{"formula": "GaNi2Ti", "sg": "P4/mmm", "xc": "BEEF-vdW", "elastic modulus C13 [GPa]": 117.8, "elastic modulus C33 [GPa]": 207.2, "elastic modulus C44 [GPa]": 59.76, "Hill-averaged Poisson ratio": 0.348, "speed of sound (longitudinal, polycrystalline) [km s⁻¹]": 5.332, "polycrystalline shear wave velocity [km s⁻¹]": 2.572}
{"formula": "B2LuMn3", "sg": "P6/mmm", "xc": "DFT (r2SCAN)", "maximum magnetic moment on an individual atom [μ_B]": 2.29, "magnetization [T]": 1.08, "absolute spin polarisation at the Fermi level [%]": 37, "E(lowest non-FM order) − E(FM) [meV per magnetic atom]": 47}
{"formula": "Ag8AlGa7O16", "sg": "C2/m", "xc": "r²SCANh", "theoretical bandgap [eV]": 1.99}
{"formula": "Eu(SCN)2", "sg": "C2/c", "xc": "DFT (r2SCAN)", "specific heat at constant volume at 298 K [J g⁻¹ K⁻¹]": 0.487}
{"formula": "Ge4Mn4Sr3", "sg": "I-43m", "xc": "DFT (r2SCAN)", "electric field gradient Vzz at Sr [×10²¹ V/m²]": -9.07, "EFG asymmetry (Sr)": 0.05, "abs(CQ) for Sr [MHz]": 66.9, "highest ν_NQR(Sr) [MHz]": 11.1, "electric field gradient Vzz at Mn [×10²¹ V/m²]": -2.59, "EFG asymmetry (Mn)": 0.93}
{"formula": "C17H12Mn2O5", "sg": "Pmn21", "xc": "r²SCAN+rVV10", "theoretical bandgap [eV]": 2.41}
{"formula": "Bi2Pb2Se5", "sg": "P-3m1", "xc": "r²SCAN+rVV10 shifted to the HSE06 gap", "long-wavelength refractive index": 4.09, "electronic contribution to the dielectric constant": 16.8, "refractive index at 589 nm": 5.57, "zero-frequency electronic birefringence Δn(0)": 0.101, "birefringence at 589 nm": 0.879, "direct absorption onset at α = 1 μm⁻¹ [eV]": 1.35}
{"formula": "Au2KPSe4", "sg": "I222", "xc": "DFT-PBEsol", "remark": "doubtful", "average high-frequency dielectric constant": 7.932, "orientationally averaged refractive index in the long-wavelength limit": 2.816}
{"formula": "C15H15Cl5Cu5N3S3", "sg": "Cm", "xc": "r²SCAN + spin-orbit coupling", "valence-band spin splitting [meV]": 7, "conduction-electron spin splitting [meV]": 0.00}
{"formula": "AlCoIrZr", "sg": "F-43m", "xc": "DFT (r2SCAN)", "net spin moment [μ_B/atom]": 0.00}
{"formula": "C2In2TaTi2", "sg": "R-3m", "xc": "DFT-PBEsol", "net spin moment [μ_B/atom]": 0.00}
{"formula": "GeN4SnZn2", "sg": "I-4", "case": "(101) face, outermost layer a half layer of Zn, subsurface N and Zn, from the bulk band edges", "xc": "DFT (r2SCAN)", "E_vac − E_VBM [eV]": 6.09}
{"formula": "Ge4LaNi2Sr", "sg": "Amm2", "xc": "DFT (r2SCAN)", "average interband contribution to Im(ε) in the 800–2500 nm range": 24}
{"formula": "Al3Pd2U", "sg": "P6/mmm", "xc": "DFT (r2SCAN)", "density of states at the Fermi level with spin-orbit coupling [per eV per atom]": 0.40}
{"formula": "RbTlTe", "sg": "Pnma", "xc": "r²SCAN+rVV10", "electric field gradient Vzz at Te [×10²¹ V/m²]": -9.00, "EFG asymmetry (Te)": 0.82}
{"formula": "Ca3MoO6", "sg": "R-3", "xc": "DFT-PBEsol", "bulk modulus B [GPa]": 115}